Simulation summary

| formula | symmetry | system | method | result |
|---|---|---|---|---|
| La4 N5 Sr1 | Immm, orthorhombic | - | r²SCAN | field gradient Vzz (Sr) 4.94 ×10²¹ V/m²; field gradient's asymmetry (Sr) 0.91; quadrupole coupling size (Sr) 36.4 MHz; highest NQR line (Sr) 5.64 MHz |
| Ge1 Hg1 Se1 | P21/m, monoclinic | (010) surface plane, 5.9 Å film | PBEsol | mean distance to the nearest neighbour 2.635 Å; distance between the film's outermost nuclei 4.485 Å; shortest distance between two atoms 2.345 Å |